Computed values

When tetragonal ordered Mg0.5Cd0.5Pd [P4/mmm, No. 123] is calculated with DFT-r2SCAN, the calculated band gap is 0.00 eV.
We ran DFT-PBEsol on CdZnSSe [R3m] and found that its hole mass (harmonic mean over directions) is 0.236 m_e, its shear modulus (Hill average) is 21.88 GPa, its Young's modulus (Hill average) is 58.86 GPa, its elastic constant C11 is 97.21 GPa and its elastic constant C12 is 47.34 GPa.
When tetragonal lithium gold oxide LiAuO2 [I4_122, No. 98] is calculated with DFT-r2SCAN, the density is 8.34 g/cm³, the energy above competing phases is 16 meV/atom and the cohesive energy is 3.68 eV/atom.
When monoclinic lanthanum yttrium chloride LaYCl6 [P2_1/m, No. 11] is calculated with DFT-r2SCAN, the energy of formation is -2.69 eV/atom.
We ran r2SCAN+rVV10 on hexagonal ordered W0.75Mo0.25Se2 [P-6m2, No. 187] and found that its calculated band gap is 1.04 eV.
When cubic PtSbS [P2_13, No. 198] is calculated with DFT-r2SCAN, the density is 9.52 g/cm³, the energy above competing phases is 29 meV/atom, the cohesive energy is 4.19 eV/atom and the states at Fermi level is 0.42 per eV per atom.
When YCd2 [P6/mmm] is calculated with DFT-r2SCAN, the density is 7.14 g/cm³, the energy above competing phases is -34 meV/atom, the cohesive energy is 2.47 eV/atom and the states at Fermi level is 0.61 per eV per atom.
When hexagonal intermetallic CsBaBi [P-62m, No. 189] is calculated with r2SCAN+rVV10, the density is 5.47 g/cm³, the energy above competing phases is 88 meV/atom and the cohesive energy is 2.70 eV/atom.
When TaGeC2 [R3m] is calculated with DFT-PBEsol, the resistivity times mean free path, ρλ (mean over directions) is 15.81 10⁻¹⁶ Ω m², the resistivity times mean free path, ρλ (in the basal plane) is 18.77 10⁻¹⁶ Ω m², the resistivity times mean free path, ρλ (along c) is 12.02 10⁻¹⁶ Ω m², the Poisson's ratio (Hill average) is 0.297, the longitudinal speed of sound in a polycrystal is 5.781 km/s and the transverse speed of sound in a polycrystal is 3.104 km/s.
We ran DFT-r2SCAN on orthorhombic Bi2RbO2F3 [Cmcm, No. 63] and found that its density is 7.25 g/cm³ and its cohesive energy is 3.87 eV/atom.
We ran DFT-r2SCAN on Sn3O4 [C2/m] and found that its mean electron mass is 0.55 m_e.
When wurtzite gallium(III) nitride is calculated with DFT-PBEsol, the lowest optical phonon at the zone centre (negative if imaginary) is 137.9 cm⁻¹, the mean lattice thermal conductivity at 300 K is 216.0 W/(m K), the lattice thermal conductivity across the c axis at 300 K is 216.5 W/(m K), the lattice thermal conductivity along the c axis at 300 K is 214.8 W/(m K) and the mean lattice thermal conductivity at 300 K with a single isotope of each element is 290.1 W/(m K). In the lab, GaN (P63mc) shows a thermal conductivity of 2.3 W/(cm K) (wurtzite), a thermal conductivity of 2 W/(cm K) (single crystal, 1e+18 carriers per cm³, in the basal plane, 298 K, n-type, laser flash) and a thermal conductivity of 200 W/(m K) (along c).
When a 2D form of ordered In0.5Ga0.5S (two layers, turned 180°, S over S) is calculated with HSE06+D3(BJ), the calculated smallest direct gap is 2.513 eV.
We ran DFT-PBEsol on tetragonal lithium beryllium arsenide LiBeAs [P4/nmm, No. 129] (remark: doubtful) and found that its lattice thermal conductivity along the c axis at 300 K is 5.032 W/(m K).
When trigonal silver chromium fluoride Ag3Cr2F12 [P-3, No. 147] is calculated with r2SCAN+U, the net moment is 0.18 μB/atom.
We ran DFT-r2SCAN on tetragonal intermetallic ThFe4Al8 [I4/mmm, No. 139] and found that its density is 5.70 g/cm³, its energy above competing phases is -37 meV/atom, its cohesive energy is 4.46 eV/atom and its states at Fermi level is 0.49 per eV per atom.